Calculated properties

| compound | space group | system | method | maximum PF/τ at 300 K [×10¹⁰ W/(m K² s)] | maximum PF/τ at 600 K [×10¹⁰ W/(m K² s)] | maximum PF/τ at 900 K [×10¹⁰ W/(m K² s)] |
|---|---|---|---|---|---|---|
| AlSiP | R3m | electrons | r²SCAN + SOC | 28 | 66 | 99 |
| CaMg5Se6 | C2/m | positive charge carriers (holes) | HSE06 + SOC | 7.7 | 22 | 40 |